Computed values

r2SCAN+U gives K4NaCe3O8 (R-3m) an electrons per atom (filled shells, O 2p) of 4.9 and a band centre from the Fermi level (filled shells, O 2p) of -3.43 eV. r2SCAN+rVV10 predicts that triclinic C6H6N2O5 (P-1) has an electrons per atom (filled shells, C 2p) of 2.4, a band centre from the valence band top (filled shells, C 2p) of -5.39 eV, an electrons per atom (filled shells, H 1s) of 0.5, a band centre from the valence band top (filled shells, H 1s) of -6.67 eV, an electrons per atom (filled shells, O 2p) of 4.7 and a band centre from the valence band top (filled shells, O 2p) of -3.74 eV. r2SCAN gives monoclinic Ca2Pt2Al3Sn (Cm) an electrons per atom (filled shells, Sn 5p) of 3.1 and a band centre from the Fermi level (filled shells, Sn 5p) of -3.12 eV. r2SCAN+rVV10 gives C10H15As5Cu2FeI2 (P-1) an electrons per atom (filled shells, Fe 3d) of 6.9, a band centre from the valence band top (filled shells, Fe 3d) of -1.24 eV, an electrons per atom (filled shells, Cu 3d) of 9.7, a band centre from the valence band top (filled shells, Cu 3d) of -1.92 eV, an electrons per atom (filled shells, C 2p) of 3.2 and an electrons per atom (filled shells, As 4s) of 1.7.